Ga3AlN4 (space group I-42m), temperature: 300, mass of: Al, mass: 69.7
functional: Boltzmann equation in PET-MAD, on a structure that the potential relaxed and DFT didn't, with Al's mass set to 69.7
mean lattice thermal conductivity at 300 K by the Boltzmann equation in a learned potential, with one element's mass changed: 186.04 W/(m K)
lattice thermal conductivity in its best direction at 300 K by the Boltzmann equation in a learned potential, with one element's mass changed: 191.66 W/(m K)
lattice thermal conductivity in its worst direction at 300 K by the Boltzmann equation in a learned potential, with one element's mass changed: 174.80 W/(m K)
ratio of the best direction's lattice thermal conductivity to the worst's at 300 K by the Boltzmann equation in a learned potential, with one element's mass changed: 1.10
mean lattice thermal conductivity with one isotope of each element at 300 K by the Boltzmann equation in a learned potential, with one element's mass changed: 242.85 W/(m K)
mean width of the phonons, as a share of their frequency, at 300 K by the Boltzmann equation in a learned potential, with one element's mass changed: 0.17 %